## MnCN2 (manganese(II) carbodiimide) (space group P63/mmc)
r²SCAN results
unit cell volume (16 atoms): 181.8 Å³
volume per atom: 11.36 Å³

## Fe2Co4ZnAl (space group P4/mmm)
r²SCAN results
cell volume V (Z = 1): 90.96 Å³

## C14H11NO2 (space group P-1)
r²SCAN+rVV10 results
volume of the conventional unit cell: 489.4 Å³
number of formula units Z: 2

## Li (elemental lithium) (space group Im-3m)
vdW-DF-cx results
volume of the conventional unit cell: 42.24 Å³
number of atoms in the cell: 2

## BaMg4Pb2Si (space group P4/mmm)
PET-MAD-S 1.6 (machine-learned potential) results
volume of the unit cell (8 atoms): 217.3 Å³

## Ti (titanium) (space group Im-3m)
GFN1-xTB (tight binding) results
volume of the unit cell: 35.45 Å³
number of atoms in the cell: 2

## SnMoSe4 (space group P-6m2)
optB88-vdW results
cell volume: 144.2 Å³
number of atoms in the cell: 6

## PtSbS (space group P213)
r²SCAN results
volume of the unit cell (Z = 4): 243.5 Å³

## half-Heusler TiIrAs (space group F-43m)
r²SCAN results
conventional cell volume (12 atoms): 205.9 Å³

## BaReO3Cl3 (space group Cc)
r²SCAN+rVV10 results
cell volume: 716.2 Å³
number of atoms in the cell: 32

## BIn3N3P (space group Amm2)
r²SCAN results
cell volume: 236.5 Å³
number of formula units Z: 2

## SnPbGe2 (space group P3m1)
PET-OMat-S (machine-learned potential) results
conventional cell volume (12 atoms): 381.0 Å³

## CaMg3O4 (space group R-3m)
r²SCAN results
conventional cell volume (hexagonal axes): 248.6 Å³
number of atoms in the cell: 24
volume per atom: 10.36 Å³

## β-dimolybdenum nitride
r²SCAN results
cell volume V (Z = 4): 144.0 Å³

## Au2Ag2Ga (space group P4/mbm)
MACE-MPA-0 (machine-learned potential) results
cell volume V (10 atoms): 192.5 Å³

## SrHOCl (space group C2/m)
HSE06 results
volume of the unit cell (16 atoms): 305.5 Å³

## Sr3Nb2HfO9 (space group P-3m1)
SevenNet-l3i5 (machine-learned potential) results
volume of the unit cell (15 atoms): 207.8 Å³
volume per atom: 13.86 Å³

## TiHg2 (space group P6/mmm)
r²SCAN+rVV10 results
cell volume (3 atoms): 59.37 Å³

## La2VTe4 (space group P21/c)
r²SCAN+rVV10 results
conventional cell volume: 460.2 Å³
number of formula units Z: 2
volume per atom: 32.87 Å³

## Pd2ZnAl (space group P4/mmm)
PBEsol results
volume of the conventional unit cell (4 atoms): 55.54 Å³

## Ruddlesden-Popper Ba2ZrO4
r²SCAN results
unit cell volume (14 atoms): 237.3 Å³

## MgPtF6 (space group R-3)
HSE06 results
unit cell volume (hexagonal axes, 24 atoms): 313.0 Å³

## GaB3PAs3 (space group Cm)
PET-OMat-S (machine-learned potential) results
cell volume (Z = 2): 247.7 Å³

## SiO2 (silicon(IV) oxide) (space group C2/m)
r²SCAN+rVV10 results
volume of the unit cell: 330.0 Å³
number of atoms in the cell: 24